Calculated properties

We ran HSEsol on Hf3WC4 (space group Pm-3m) and found that its calculated band gap Eg is 0.00 eV.
When BaAg₃Zn (space group P6₃/mmc, no. 194) is calculated with r²SCAN, the real part ε1 of the complex permittivity for 633 nm light is -9.2 and the imaginary part of the dielectric constant at a wavelength of 633 nm is 16.
We ran MACE-MPA-0 (machine-learned potential) on SnSeTe (space group I2₁2₁2₁, no. 24) and found that its V/N is 36.3 Å³ per atom.
We ran HSE on Si4CGe3 (space group P-4m2) and found that its calculated band gap Eg is 0.00 eV.
We ran HSE on CaRh₂GaSi (space group I4mm, no. 107) and found that its mean density of states in a window of roughly ±0.2 eV centred on EF is 0.318 states/eV per atom, its isotropic shear modulus μ (Hill approximation) is 59.65 GPa, its polycrystalline Young's modulus (Hill) is 151.4 GPa, its elastic constant C11 is 194.4 GPa, its elastic constant C12 is 88.24 GPa and its elastic constant C13 is 70.05 GPa.
When a N-site vacancy in Ca₃BN₃ (space group P4/mmm, no. 123) (direct coordinates 0.5 0.5 0, Wyckoff symbol 1c) is calculated with r2SCAN with HSE06 band edges (remark: further charges may be stable), the (+2/+1) defect level above the top of the valence band is 0.88 eV, the (+2/+1) defect level below the bottom of the conduction band is 0.45 eV, the (+1/0) defect level above the top of the valence band is 1.30 eV and the donor ionization energy (+1/0) is 0.02 eV.
When MnCo₂Al₃ (space group P4/mmm, no. 123) is calculated with r²SCAN, the average phonon frequency of the Mn atoms is 212 cm⁻¹, the average phonon frequency of the Co atoms is 222 cm⁻¹ and the average phonon frequency of the Al atoms is 319 cm⁻¹.
When a sheet of Sb2Te5 (space group C2/m) (2 layers) is calculated with HSE06+D3(BJ), the calculated band gap Eg is 0.96 eV.
When a film of cubic RuAl(110) on orthorhombic SiB₃(010) is calculated with r2SCAN+rVV10, the smallest cross-interface atomic separation is 2.20 angstrom and the dipole-induced potential shift at the interface is 0.837 eV.
When n-type conduction in Cu₂HgSnS₄ (space group Pmn2₁, no. 31) is calculated with r2SCAN with spin–orbit coupling (remark: The undoped crystal's own electrons and holes change the coefficient by 10 μV/K or more up to 10¹⁸ per cm³ at 300 K, up to 10¹⁹ at 600 K and up to 10¹⁹ at 900 K, and the second set's often at heavier doping and lower temperature too. Those values hang on the gap, and on giving electrons and holes the same relaxation time. r2SCAN usually makes a gap too narrow. HSE06 gives these bands a gap of 0.74 eV), the thermoelectric power at 300 K and a carrier density of 1e+18 cm⁻³ is -90 uV/K and the thermoelectric power at 300 K and a carrier density of 1e+19 cm⁻³ is -59 uV/K.
We ran r2SCAN+rVV10 with HSE06 band edges on trigonal La₂O₃(0001) covered by TiO₂(101) [I4₁/amd] and found that its Ev(TiO₂) - Ev(La₂O₃) is -0.59 eV and its Ec(TiO₂) - Ec(La₂O₃) is -2.27 eV.
We ran HSE on NaMnAs₂O₇ (space group C2, no. 5) and found that its calculated band gap Eg is 2.40 eV.